Calculated properties

crystal & symmetry & functional & colour CIELAB (L*) & colour CIELAB (a*) & colour CIELAB (b*) & colour CIELAB (C*) \\
\hline
tetragonal B₂MoNb₂Ru₅ & P4/mbm & DFT (r2SCAN) & 81 & -1 & -2 & 2 \\
tetragonal TeZr₃ & P4/mmm & DFT (r2SCAN) & 77 & -2 & 7 & 7 \\
cubic Ga₆Mg₂₂Sr & Fm3̄m & DFT (r2SCAN) & 89 & -1 & -1 & 2 \\
tetragonal Ga₂LaPd₂ & P4/nmm & DFT (r2SCAN) & 82 & 0.00 & 14 & 14 \\